DFT results

CaIr2Al2 (space group No. 127) | DFT-r2SCAN | average partial charge on calcium by Bader partitioning: 1.29 e | average partial charge on iridium by Bader partitioning: -2.61 e | average partial charge on aluminum by Bader partitioning: 1.97 e
RbSbOSe (space group No. 9) | r²SCAN+rVV10 | average partial charge on rubidium by Bader partitioning: 0.83 e | average partial charge on antimony by Bader partitioning: 1.46 e | average partial charge on oxygen by Bader partitioning: -1.29 e | average partial charge on selenium by Bader partitioning: -0.99 e